Simulation summary

Calculations on the Ti 2p core level of Ti2Sn (P63/mmc) (reference: titanium, in space group 194) with r²SCAN yield a core-electron binding energy (CEBE) measured from the Fermi level of 453.85 eV, a core-electron binding energy shift (ΔCEBE) of 0.05 eV, a core-level shift excluding final-state screening of 0.07 eV and a screening correction to the initial-state core-level shift of -0.01 eV. With HSE06, we obtain for the C 1s XPS peak of Nb3Al2C (P4132, cubic) a core-electron binding energy (CEBE) measured from the Fermi level of 282.06 eV. With r²SCAN, we obtain for the Nb 3d XPS peak of Nb5B6 (Cmmm, orthorhombic) (reference: niobium, in space group 229) a core-electron binding energy (CEBE) measured from the Fermi level of 203.36 eV, a core-electron binding energy shift (ΔCEBE) of 1.06 eV, a core-level shift excluding final-state screening of 0.90 eV and a screening correction to the initial-state core-level shift of 0.16 eV. Calculations on the N 1s core level of delta-TaN (Fm-3m) (reference: TiN, in space group 225) with r²SCAN yield a core-electron binding energy (CEBE) measured from the Fermi level of 398.41 eV, a core-electron binding energy shift (ΔCEBE) of 1.24 eV, a core-level shift excluding final-state screening of 1.31 eV and a screening correction to the initial-state core-level shift of -0.07 eV. Calculations on the Zr 3d core level of Zr3Ge (P42/n) (reference: zirconium, in space group 194) with r²SCAN yield a core-electron binding energy (CEBE) measured from the Fermi level of 178.61 eV, a core-electron binding energy shift (ΔCEBE) of -0.19 eV, a core-level shift excluding final-state screening of -0.20 eV and a screening correction to the initial-state core-level shift of 0.01 eV. Calculations on the C 1s XPS peak of Ti3AlC2 (P63/mmc, hexagonal) (reference: graphite, in space group 194) with r²SCAN yield a core-electron binding energy (CEBE) measured from the Fermi level of 281.57 eV, a core-electron binding energy shift (ΔCEBE) of -2.83 eV, a core-level shift excluding final-state screening of -1.61 eV and a screening correction to the initial-state core-level shift of -1.23 eV. Calculations on the Mo 3d XPS peak of MoSb2Se (P21/c, monoclinic) (reference: molybdenum, in space group 229) with r²SCAN yield a core-electron binding energy (CEBE) measured from the Fermi level of 228.01 eV, a core-electron binding energy shift (ΔCEBE) of 0.11 eV, a core-level shift excluding final-state screening of 0.29 eV and a screening correction to the initial-state core-level shift of -0.18 eV. Calculations on the As 3d XPS peak of ordered InSb0.5As0.5 (P-4m2, tetragonal) (reference: arsenic, in space group 166) with r²SCAN yield a core-electron binding energy (CEBE) measured from the Fermi level of 40.31 eV, a core-electron binding energy shift (ΔCEBE) of -1.39 eV, a core-level shift excluding final-state screening of -1.29 eV and a screening correction to the initial-state core-level shift of -0.10 eV. Calculations on the Rh 3d XPS peak of Y2Rh12Si7 (P-3, trigonal) (reference: rhodium, in space group 225) with r²SCAN yield a core-electron binding energy (CEBE) measured from the Fermi level of 307.13 eV, a core-electron binding energy shift (ΔCEBE) of -0.07 eV, a core-level shift excluding final-state screening of -0.45 eV and a screening correction to the initial-state core-level shift of 0.37 eV. With r²SCAN, we obtain for the Nb 3d XPS peak of β-NbPt3 (reference: niobium, in space group 229) a core-electron binding energy (CEBE) measured from the Fermi level of 204.26 eV, a core-electron binding energy shift (ΔCEBE) of 1.96 eV, a core-level shift excluding final-state screening of 2.05 eV and a screening correction to the initial-state core-level shift of -0.09 eV. Calculations on the Fe 2p XPS peak of FeCo3 (Fm-3m, cubic) (reference: LaFePO, in space group 129) with r²SCAN yield a core-electron binding energy (CEBE) measured from the Fermi level of 707.62 eV, a core-electron binding energy shift (ΔCEBE) of 0.82 eV, a core-level shift excluding final-state screening of 0.67 eV and a screening correction to the initial-state core-level shift of 0.15 eV. Calculations on the Al 2p XPS peak of L12 Cu3Al (Pm-3m, cubic) (reference: aluminium, in space group 225) with r²SCAN yield a core-electron binding energy (CEBE) measured from the Fermi level of 72.51 eV, a core-electron binding energy shift (ΔCEBE) of -0.19 eV, a core-level shift excluding final-state screening of -0.39 eV and a screening correction to the initial-state core-level shift of 0.20 eV.